olivine-type BeAl2O4 by DFT-r2SCAN => distance to the next valence band 0.10 eV
VSi2 on GaAs(001) by DFT-r2SCAN => interface energy 1.68 J/m²
monoclinic lanthanum copper zirconium oxide (La2CuZrO6) (P21/m) by r2SCAN+U => energy above hull 24 meV/atom, density 6.60 g/cm³
defect chalcopyrite HgGa2Se4 (I-4) by PBE0@PBE => calculated band gap 2.41 eV; vs experiment: band gap = 1.95 eV (single crystal, photoelectric measurements)
C5H9ErN2O8 (C2221) by r2SCAN+rVV10 => bulk modulus 48 GPa
tetragonal Tl2PbBr2F2 (I4/mmm) by r2SCAN+rVV10 => electron density of states mass 3.7 m_e, effective density of conduction states at 300 K 1.8e+20 per cm³, distance to the next conduction band 0.19 eV, hole mass 0.66 m_e, hole density of states mass 1.5 m_e, effective density of valence states at 300 K 4.7e+19 per cm³
trigonal ordered Cd0.25Zn0.75Se0.75Te0.25 (P3m1) by r2SCAN+rVV10 => volume 25.2 Å³/atom
triclinic manganese niobium oxide (MnNbO3) (P-1) by r2SCAN+U => electron mass (at 18° from a) 1.6 m_e, electron mass (at 11° from b) 1.7 m_e, electron mass (at 3° from the normal to the ab plane) 6.2 m_e
tetragonal Ta3VMo2 intermetallic (P4/mmm) by DFT-r2SCAN => field gradient Vzz (V) -0.16 ×10²¹ V/m², field gradient's asymmetry (V) 0.00, quadrupole coupling size (V) 0.205 MHz, highest NQR line (V) 0.044 MHz, field gradient Vzz (Mo) -0.33 ×10²¹ V/m², field gradient's asymmetry (Mo) 0.00
hexagonal ordered InSe0.75S0.25 (P63mc) by r2SCAN+rVV10 => bulk over shear modulus 1.84, longitudinal sound speed 3.07 km/s, transverse sound speed 1.72 km/s, mean sound speed 1.92 km/s, Debye temperature 186 K, minimum lattice thermal conductivity 0.39 W/(m K)
tetragonal Sr3BN3 (P4/mmm), S on the N site (S_{N}), 1c site (0.5, 0.5, 0), most favorable growth conditions for this defect by r2SCAN with HSE06 band edges (remark: further charges may be stable) => formation energy with Fermi level in mid gap 0.79 eV
monoclinic ZnVO(SeO3)2 (P21/c) by r2SCAN+U => Curie Weiss temperature -0.95 K
monoclinic platinum tin antimonide (Pt9SnSb2) (P2/m), 119Sn Mössbauer spectrum by DFT-r2SCAN => isomer shift against CaSnO3 or SnO2 (Sn) 1.34 mm/s, quadrupole splitting (Sn) 0.09 mm/s, field gradient Vzz (Sn) -1.07 ×10²¹ V/m², field gradient's asymmetry (Sn) 0.44
rhombohedral barium silver selenide (BaAg8Se6) (R-3) by r2SCAN+rVV10 => mean Bader basin volume (Ag) 19.4 Å³, mean Bader basin volume (Ba) 27.4 Å³, mean Bader basin volume (Se) 30.8 Å³
cubic NaIn4GeSb3 (P-43m), start: HSE06 by G₀W₀@HSE06 with spin-orbit coupling => margin of the class by G0W0 0.10 eV, inversion energy by G0W0 (negative if inverted) -0.10 eV, lasting inversion energy by G0W0 -0.10 eV
orthorhombic ScGaTe2Se (Pnma) by r2SCAN+rVV10 => volume 29.8 Å³/atom
cubic RuTeSe(201) surface (P213) by r2SCAN+rVV10 => surface energy 1.49 J/m2
tetragonal Co4RuGa5 intermetallic (P4/mmm), 99Ru Mössbauer spectrum by DFT-r2SCAN => isomer shift against Ru metal (Ru) -0.56 mm/s, quadrupole coupling (Ru) -0.30 mm/s, field gradient Vzz (Ru) -3.83 ×10²¹ V/m², field gradient's asymmetry (Ru) 0.82
tetragonal yttrium cobalt germanide (YCo2Ge2) (I4/mmm) by DFT-r2SCAN => rms displacement along one axis at 298 K (Y) 0.077 Å, rms displacement along one axis at 298 K (Co) 0.072 Å, rms displacement along one axis at 298 K (Ge) 0.070 Å
YNi(SO4)(OH)3 (Pnma) by r2SCAN+U => field gradient Vzz (Y) -14.8 ×10²¹ V/m², field gradient's asymmetry (Y) 0.07, field gradient Vzz (Ni) 5.27 ×10²¹ V/m², field gradient's asymmetry (Ni) 0.59, quadrupole coupling size (Ni) 20.6 MHz, highest NQR line (Ni) 10.9 MHz
orthorhombic tantalum nickel boride (TaNiB) (Cmcm) by DFT-r2SCAN => formation energy -0.64 eV/atom
cubic LiTiCoSn intermetallic (F-43m) by RPA@r2SCAN (remark: doubtful: it includes the strain energy of another functional's geometry) => formation energy -0.45 eV/atom
elpasolite Cs2LiLuCl6 by DFT-PBEsol => lowest optical phonon at the zone centre (negative if imaginary) 48.20 cm⁻¹
LaGaAl (Pnma) by DFT-r2SCAN => mean interband ε2 from 800 to 2500 nm 37
orthorhombic Ti3AuAl2 intermetallic (Cmmm) by DFT-r2SCAN (remark: metallic, and in good metals electrons carry most of the heat) => bulk over shear modulus 1.89, longitudinal sound speed 5.72 km/s, transverse sound speed 3.19 km/s, mean sound speed 3.55 km/s, Debye temperature 416 K, minimum lattice thermal conductivity 1.0 W/(m K)
triclinic yttrium scandium gallium oxide (Y4Sc3GaO12) (P-1) by DFT-r2SCAN => hole mass (harmonic mean over directions) 1.085 m_e
trigonal potassium barium yttrium telluride (K3BaY3Te7) (P3m1) by DFT-r2SCAN => shear modulus 17 GPa, Young's modulus 43 GPa
cubic CoPtZnGa intermetallic (F-43m) by DFT-r2SCAN => states at the Fermi level per eV per atom of its element (Co 3d) 0.31, states at the Fermi level per eV per atom of its element (Pt 5d) 0.13, states at the Fermi level per eV per atom of its element (Zn 3d) 0.011, states at the Fermi level per eV per atom of its element (Ga 4s) 0.036, states at the Fermi level per eV per atom of its element (Ga 4p) 0.20
monoclinic SrP3N6H (P21/c) by DFT-r2SCAN => quadrupole coupling size (H) 0.215 MHz, highest NQR line (H) 0.171 MHz
orthorhombic barium bismuth indium sulfide (Ba2BiInS5) (Cmc21), Co on the In site (Co_{In}), growth conditions giving the lowest defect formation energy by r2SCAN+rVV10 with HSE06 band edges (remark: further charges may be stable) => formation energy with Fermi level at valence band top (charge +2) 0.54 eV, formation energy with Fermi level at valence band top (charge +1) 0.44 eV, formation energy with Fermi level at valence band top (charge 0) 0.63 eV, formation energy with Fermi level at valence band top (charge -1) 1.41 eV, formation energy with Fermi level at valence band top (charge -2) 4.00 eV
rhombohedral strontium tin arsenide (Sr14Sn3As12) (R3) by r2SCAN+rVV10 (remark: without LO-TO splitting) => highest zone-center phonon frequency 214 cm-1
monoclinic cesium calcium copper hydride (CsCaCuH4) (P21/m) by DFT-r2SCAN => field gradient Vzz (Cs) -7.81 ×10²¹ V/m², field gradient's asymmetry (Cs) 0.98, quadrupole coupling size (Cs) 0.648 MHz, highest NQR line (Cs) 0.124 MHz, field gradient Vzz (Ca) -1.46 ×10²¹ V/m², field gradient's asymmetry (Ca) 0.21